DFT results

When FeScIn2O6 (R3) is calculated with r2SCAN+U, the 3d-projected electron count per Fe site in the occupied bands is 5.6, the iron 3d band centre (filled states only, valence band top at zero) is -5.51 eV, the 3d-projected electron count per Sc site in the occupied bands is 1.2, the scandium 3d band centre (filled states only, valence band top at zero) is -2.68 eV, the 5s-projected electron count per In site in the occupied bands is 0.5 and the indium 5s band centre (filled states only, valence band top at zero) is -4.80 eV.

When B₂Ru₅SnY₂ (P4/mbm) is calculated with r2SCAN, the 5p-projected electron count per Sn site in the occupied bands is 2.7, the occupied Sn 5p band centre relative to E_F is -3.42 eV, the 2p-projected electron count per B site in the occupied bands is 2.4 and the occupied B 2p band centre relative to E_F is -3.56 eV.